Simulation summary

* RuRh3Al4 (P4/mmm): HISS minimum optical phonon frequency ω_min at the Γ point (imaginary modes negative) 102.0 cm^-1
* orthorhombic ZnGa2SnN4 (No. 25): PET-OMat-S (machine-learned potential) minimum optical phonon frequency ω_min at the Γ point (imaginary modes negative) 114.3 cm^-1, directionally averaged lattice thermal conductivity κL at room temperature 45.57 W m⁻¹ K⁻¹, lattice thermal conductivity (κxx + κyy + κzz)/3 at room temperature with one isotope per element 50.20 W m⁻¹ K⁻¹
* orthorhombic CsRb3Co2O4 (No. 38): r²SCAN minimum optical phonon frequency ω_min at the Γ point (imaginary modes negative) 39.75 cm^-1
* tetragonal PoGa2S4 (No. 87), (001) biaxial strain, ε = +1.2%: GGA-PBEsol minimum optical phonon frequency ω_min at the Γ point (imaginary modes negative) 91.53 cm^-1, ε∞ (isotropic average) 7.665, directionally averaged long-wavelength refractive index 2.769, double refraction (ne − no) -0.372
* trigonal SnCdTe2 (No. 156), (0001) biaxial strain, ε = +1.5%: r2SCAN+rVV10 minimum optical phonon frequency ω_min at the Γ point (imaginary modes negative) 16.14 cm^-1
* tetragonal BaNi2P2 (No. 139), (001) biaxial strain, ε = +3.6%: GGA-PBEsol minimum optical phonon frequency ω_min at the Γ point (imaginary modes negative) 40.44 cm^-1
* monoclinic Cd2Ge2PAs3 (No. 5): r²SCAN minimum optical phonon frequency ω_min at the Γ point (imaginary modes negative) 50.38 cm^-1
* tetragonal CaSc2Pd3 (No. 123), in the CaSc2Ni3 lattice: SevenNet-l3i5 (machine-learned potential) minimum optical phonon frequency ω_min at the Γ point (imaginary modes negative) 62.57 cm^-1